## La₂SbH₃ [P-3m1]
DFT-r2SCAN results
unit cell volume: 111.3 Å³
number of atoms in the cell: 6